According to r²SCAN, LaCoNi2 in R-3m has a spectral width of the indefinite-permittivity range of 0.00 eV and an avg. Im ε_inter for λ from 800 to 2500 nm of 35. At the HSE level, Bi2O2Sr5 in P4/mmm shows a calculated smallest direct band-gap energy E_g,dir of 1.19 eV.